Crystal, Space group, Case, Theory, Remark, Result
Mg6PdIn2, P-62m, -, r2SCAN meta-GGA, -, number of electrons in occupied 4d states per Pd atom 9.7; band center ε_4d − EF of occupied Pd states -3.37 eV; number of electrons in occupied 5s states per In atom 1.6; band center ε_5s − EF of occupied In states -5.59 eV; number of electrons in occupied 5p states per In atom 3.4; band center ε_5p − EF of occupied In states -2.55 eV
Co3Al2, P4/mmm, -, r2SCAN meta-GGA, -, cell volume per atom 11.3 Å3/atom
Zr4AgCu, I422, -, EAM (force field), -, lowest optical phonon frequency at Γ (imaginary shown as negative) 70.67 1/cm
SrAg2FeF8, P2/m, -, r2SCAN+U, -, band gap pressure coefficient -20.1 meV/GPa; computed dE_g/d ln V 0.62 eV; computed V(∂Eg^dir/∂V) 0.69 eV; logarithmic derivative of the magnetic moment with respect to volume 0.01; K 30.9 GPa
K2Si2O5, Ibam, -, r2SCAN meta-GGA, -, weighted surface energy of the Wulff shape 0.57 J m-2; Wulff area fraction of the main facet family 54 %; degree of flatness of the equilibrium particle shape 1.05; elongation of the Wulff shape 2.49; Wulff crystal sphericity 0.82; nanoparticle formation energy (size 5 nm) -2.613 eV atom⁻¹
Ti2Ag2C, R-3m, -, r2SCAN meta-GGA, doubtful, 300 K lattice-scattering resistivity in the basal plane 50.69 μΩ-cm; c-axis electron-phonon resistivity at 300 K 46.67 μΩ-cm; EPC constant λ 0.229; electronic mean free path at T = 300 K 7.155 nm
Ba2MgAsP, Cmc2_1, mobile holes (h⁺), r2SCAN+SOC, "The undoped crystal's own electrons and holes change the coefficient by 10 μV/K or more up to 10¹⁸ per cm³ at 900 K, and the second set's often at heavier doping and lower temperature too. Those values hang on the gap, and on giving electrons and holes the same relaxation time. r2SCAN usually makes a gap too narrow. HSE06 gives these bands a gap of 1.37 eV", maximum power factor per unit relaxation time (PF/τ) at 300 K 4.1 ×10¹⁰ W/(m K² s); maximum power factor per unit relaxation time (PF/τ) at 600 K 11 ×10¹⁰ W/(m K² s); maximum power factor per unit relaxation time (PF/τ) at 900 K 17 ×10¹⁰ W/(m K² s)
C2H10F4MoN2O2, P-1, -, r2SCAN+U+rVV10, -, computed bandgap energy 4.32 eV
Fe3Al2Si4, Cmcm, -, r2SCAN meta-GGA, -, linear strain along a (%) per 1% increase in volume 0.26; per cent change in b-axis length for a unit-cell volume change of 1 per cent 0.36; percent change in lattice parameter c per 1% change in volume 0.37
TlNpNbO6, P-31c, -, r2SCAN+U, -, convex hull distance ΔE_hull 81 meV per atom; mass density 6.60 g/cm³
ceria (CeO2), -, -, r2SCAN meta-GGA, -, electron Fröhlich coupling constant 3.67; polaron binding energy for electrons 260 meV; Fröhlich α (holes) 1.89; polaron binding energy for holes 130 meV; polaron mass for holes 2.1 m_0; mean polar LO phonon energy 67 meV
Sr2CuFeO3S (100) surface, P4/nmm, 9.6 Å slab, HSE03, -, max. atomic spin moment ms 4.046 Bohr magnetons
CTe2, Ibam, started as Ibam, DFT-LDA, -, computed Eg (direct) 0.178 eV
cubic CdTe (111)B with a corundum-type Mg4Nb2O9 (0001) overlayer, -, -, r2SCAN+rVV10 with HSE06 band edges, -, valence-band offset (film minus the substrate) -2.80 eV; conduction-band offset (film minus the substrate) 1.15 eV
Ba2ZrWO6, I4/mmm, -, HSE06 hybrid DFT, -, computed bandgap energy 0.32 eV
ordered In0.2Sc0.2Al0.6N, R3m, -, PET-MAD-S 1.6 (machine-learned potential), without LO-TO splitting, maximum zone-center phonon frequency (no LO-TO splitting) 817 1/cm